CrB-type YCo, (001) facet, YCo-terminated, with YCo beneath by DFT-r2SCAN → outer atoms move out from slab middle (Y) -0.04 Å, outer atoms move out from slab middle (Co) -0.18 Å
strontium hexafluorogermanate (R-3m, no. 166) by DFT-r2SCAN → hole mass (in the ab plane) 2.2 m_e, hole mass (along c) 9.6 m_e
Mg2CdTe3 (Cc, no. 9), lithium substitutional on cadmium, at the chemical potential limit most favorable to the defect by r2SCAN+rVV10 with HSE06 band edges (remark: further charges may be stable) → formation energy with Fermi level in mid gap 0.20 eV
HfSi (Cmcm), (010) surface by DFT-r2SCAN → surface energy 1.83 J/m2
BaAg2GeS4 (I222, no. 23) by DFT-r2SCAN → formation energy -0.93 eV/atom
a-Al2O3 covered by crystalline Ti3ScN4 by r2SCAN with HSE06 band edges (remark: a learned potential made the glass; doubtful) → hole barrier 4.876 eV
Tb3Cu3Sb4 (I-43d, no. 220), oxygen substitutional on antimony, at the chemical potential limit most favorable to the defect by r2SCAN with HSE06 band edges → formation energy with Fermi level in mid gap 3.97 eV
AgCuScSe3 (Cmcm, no. 63) by r2SCAN+rVV10 → states at the Fermi level 0.54 per eV per atom
NdTiBi3 (Pbcm, no. 57), (110) facet by r2SCAN+rVV10 → work function 4.32 eV
Y4Ru2Ag (R-3m, no. 166) by DFT-r2SCAN → reflectance (450 nm) 51 %, reflectance (550 nm) 55 %, reflectance (633 nm) 58 %, reflectance (650 nm) 58 %
Pt3TeSSe4 (P3m1, no. 156) by rVV10 → lowest optical phonon at the zone centre (negative if imaginary) 27.72 cm⁻¹
ThSi2-type yttrium disilicide, indium substitutional on yttrium, 1 out of 10 by HISS → density of states within about 0.4 eV of the Fermi level 0.334 states/eV per atom
niobium dioxide (C2/m, no. 12) by DFT-r2SCAN → mean Bader charge (Nb) 2.43 e, mean Bader charge (O) -1.22 e
CoNi2Zn8 (Immm) by DFT-r2SCAN → electrons per atom (filled shells, Co 3d) 8.1, band centre from the Fermi level (filled shells, Co 3d) -2.10 eV, electrons per atom (filled shells, Ni 3d) 9.1, band centre from the Fermi level (filled shells, Ni 3d) -1.76 eV, electrons per atom (filled shells, Zn 3d) 10, band centre from the Fermi level (filled shells, Zn 3d) -7.62 eV
HfTi2Ni2Pd2As4 (Pm), electrons by r2SCAN with spin–orbit coupling (remark: The undoped crystal's own electrons and holes change the coefficient by 10 μV/K or more up to 10²¹ per cm³ at 300 K, up to 10²¹ at 600 K and up to 10²¹ at 900 K, and the second set's often at heavier doping and lower temperature too. Those values, of which some even have their sign reversed, hang on the overlap, and on giving electrons and holes the same relaxation time. r2SCAN can close a real gap. HSE06 gives these bands no gap) → Seebeck coefficient at 600 K (doping 1e+18 per cm³) 4 μV/K, Seebeck coefficient at 600 K (doping 1e+19 per cm³) 3 μV/K, Seebeck coefficient at 600 K (doping 1e+20 per cm³) -6 μV/K, Seebeck coefficient at 600 K (doping 1e+21 per cm³) -61 μV/K
Ag3Ni3Al (R3m, no. 160) by DFT-PBEsol → computed band gap 0.00 eV
Ni14GaAl (P4/mmm, no. 123) by DFT-r2SCAN → field gradient Vzz (Ga) -0.21 ×10²¹ V/m², field gradient's asymmetry (Ga) 0.00, quadrupole coupling size (Ga) 0.875 MHz, highest NQR line (Ga) 0.437 MHz, field gradient Vzz (Al) -0.14 ×10²¹ V/m², field gradient's asymmetry (Al) 0.00
cubic thallium(III) oxide by r2SCAN+D4 → formation energy -0.83 eV/atom [experimental value: formation enthalpy -97.5 kcal/mol (298 K)]
Cu2InGaTe4 (I-4), +0.75% biaxial strain in the (110) plane by DFT-r2SCAN → lowest optical phonon at the zone centre (negative if imaginary) 55.41 cm⁻¹
Sr4PbTe4Se (R3m, no. 160) by HSE06+D3 → computed band gap 2.30 eV
In3GaP3As (Cm), +1.2% biaxial strain in the (001) plane by DFT-HSE06 → lowest optical phonon at the zone centre (negative if imaginary) 55.79 cm⁻¹
cubic strontium stannate, +1.5% (111) biaxial strain by AM05 → electron effective mass 0.18 m_e
Na5CmO4 (Immm) by DFT-r2SCAN → energy above hull 45 meV/atom, cohesive energy 3.94 eV/atom, density 4.76 g/cm³, net moment 0.00 μB per formula unit, formation energy with spin-orbit coupling -1.884 eV/atom
H-type La2Si2O7 (P-1), (010) surface, ending in O over SiO, from the bulk band edges by DFT-r2SCAN → surface electron affinity 1.80 eV
RhAsSe (P213, no. 198), -0.75% (111) biaxial strain by DFT-PBEsol (remark: without LO-TO splitting) → highest zone-center phonon 282 cm-1
CdAl4O7 (C2/c, no. 15), n-type conduction by HSE06 with spin–orbit coupling → highest power factor over relaxation time (300 K) 2.7 ×10¹⁰ W/(m K² s), highest power factor over relaxation time (600 K) 7.5 ×10¹⁰ W/(m K² s), highest power factor over relaxation time (900 K) 13 ×10¹⁰ W/(m K² s)
C20H22Cl2CuN2O2 (P-1, no. 2) by DFT-HSE06 → computed band gap 2.96 eV
CaFe2O4-type BaGd2O4 by DFT-r2SCAN → highest phonon frequency 565 cm-1, highest longitudinal phonon frequency at gamma 564 cm-1, mean phonon frequency 250 cm-1, Debye temperature of the mean phonon frequency 480 K, widest phonon gap 38 cm-1, zero point energy 46.5 meV/atom
Sr2Pd2Al (Fdd2, no. 43) by DFT-r2SCAN → resistivity rise at 300 K 0.35 % per K, resistivity at 77 K 14 μΩ cm, resistivity of 8nm wire along best of three axes at 300 K 75 μΩ cm, current weighted mean free path at 300 K 5.0 nm, Drude lifetime at 300 K 11 fs, electronic thermal conductivity by Wiedemann Franz at 300 K 9.6 W/(m K)
Au5InSb (P4/mmm) by DFT-r2SCAN → permittivity at 633 nm (ε1) -19, permittivity at 633 nm (ε2) 13
Sr11InSb9 (Iba2, no. 45) by r2SCAN+rVV10 shifted to the HSE06 gap → refractive index at long wavelengths 3.27, electronic permittivity 10.7, refractive index at 589 nm 4.27, birefringence at long wavelengths 0.161, birefringence at 589 nm 0.663, onset of direct absorption at 1 per μm 1.56 eV
Sc3MnRh4 (P4/mmm, no. 123) by DFT-r2SCAN → volume 15.9 Å³/atom